Calculated properties

According to r2SCAN+rVV10, C<sub>16</sub>H<sub>16</sub>NOP (No. 4) has an electrons per atom (filled shells, O 2p) of 4.2, a band centre from the valence band top (filled shells, O 2p) of -5.04 eV, an electrons per atom (filled shells, N 2p) of 3.1 and a band centre from the valence band top (filled shells, N 2p) of -5.99 eV.
According to r2SCAN+rVV10, La<sub>9</sub>Sb<sub>5</sub>O<sub>5</sub> (No. 85) has a bulk modulus of 74 GPa.
At the GGA-PBEsol level, the (100) facet of CeAgAs<sub>2</sub> (No. 129) (6.1 Å thick film) shows a density of states within about 0.2 eV of the Fermi level of 1.563 states/eV per atom, a spin polarisation near the Fermi level of 58.77 % and a largest spin moment on one atom of 0.632 μB.
At the r²SCAN level, MgPd<sub>3</sub>Pt<sub>2</sub> (No. 11) shows a field gradient Vzz (Mg) of -0.92 ×10²¹ V/m², a field gradient's asymmetry (Mg) of 0.64, a quadrupole coupling size (Mg) of 4.42 MHz and a highest NQR line (Mg) of 1.24 MHz.
At the r2SCAN+rVV10 level, Cu<sub>2</sub>Sb<sub>2</sub>Se<sub>5</sub> (No. 12) shows a volume of 24.5 Å³/atom.
According to r2SCAN+rVV10 with HSE06 band edges, interstitial sulfur in Cd<sub>4</sub>SeS<sub>3</sub> (No. 31) has an emission width at 300 K (electron capture at charge +1) of 0.37 eV.
According to r2SCAN+rVV10, Mo<sub>2</sub>SeS<sub>3</sub> (No. 156) (temp. 600 K) has a cubic forces at classical thermal displacements percent of harmonic of 17, a four phonon percent of heat carrying phonons scattering of 5 and a tunnelling percent of conductivity of 0.00.
According to PBE+U, perovskite NaMnF<sub>3</sub> has an elastic constant C33 of 86.8 GPa, an elastic constant C44 of 21.3 GPa and an elastic constant C66 of 24.5 GPa.
According to MACE-MPA-0 (machine-learned potential), PdCuSn<sub>4</sub> (No. 123) has a highest zone-centre vibration of the computed cell of 138.1 cm⁻¹.
At the r²SCAN level, the (111) facet of Co<sub>8</sub>N (No. 225) shows an adsorption energy of H by r2SCAN of -0.90 eV, an adsorption energy of S by r2SCAN of -2.062 eV and an adsorption energy of H less that of S by r2SCAN of 1.16 eV.
According to r²SCAN, Zr<sub>2</sub>Ir<sub>2</sub>Zn (No. 71) has a mean Bader charge (Zr) of 1.67 e, a mean Bader charge (Ir) of -1.75 e and a mean Bader charge (Zn) of 0.16 e.
According to r²SCAN, MgAu<sub>5</sub> (No. 189) has an absorption of a small sphere in water (400 to 700 nm) of 31 μm²/μm³ and an absorption of a small sphere in water (700 to 1350 nm) of 2.0 μm²/μm³.
According to r²SCAN, K3Au2I (P4/mmm) has a hole mass (harmonic mean over directions) of 0.286 m_e.
According to r²SCAN, the (210) facet of Cd<sub>4</sub>Se<sub>3</sub>S (No. 31) has a surface energy of 0.35 J/m2.
At the r²SCAN level, a self-trapped electron in Al2AsP (P-4m2) (remark: no self-trapped carrier was found) shows a trapping energy of 0.00 eV.
At the HSE06 level, MgAt<sub>2</sub> (No. 122) shows an elastic Debye temperature of 69.75 K.
According to GGA-PBEsol, Ca<sub>3</sub>Al<sub>2</sub>As<sub>4</sub> (No. 15) ((010) in-plane biaxial strain of +2.4%, no out-of-plane cell relaxation) (remark: without LO-TO splitting) has a highest zone-center phonon of 348 cm-1.
According to r²SCAN, CuAgIn (Pnma) has a resistivity times mean free path along worst axis of 14.3 ×10⁻¹⁶ Ω m².
According to r2SCAN+rVV10, LiGeTe2 (P-1) has a formation energy of -0.48 eV/atom.
At the HSE06 level, Zn<sub>2</sub>ScGaS<sub>5</sub> (No. 160) shows a calculated band gap of 0.61 eV.
At the r²SCAN level, Mg13Ir3 (R-3c) shows a reflectance (450 nm) of 53 %, a reflectance (550 nm) of 55 %, a reflectance (633 nm) of 50 % and a reflectance (650 nm) of 50 %.
At the r2SCAN+rVV10 level, the (0001) facet of BiGeTe<sub>3</sub> (No. 162) shows a surface ionization energy of 5.25 eV.
According to HISS, La<sub>5</sub>Ag<sub>4</sub>Sn (No. 123) has a calculated band gap of 0.00 eV.
At the r²SCAN level, CuIrTeO<sub>6</sub> (No. 163) shows a magnetisation of 0.23 T and a spin polarisation at Fermi level of -100 %.